Computed values

DD-RSH-CAM gives POFCl2 (P21/c) (at 6 GPa) a calculated minimum direct energy gap of 9.645 eV.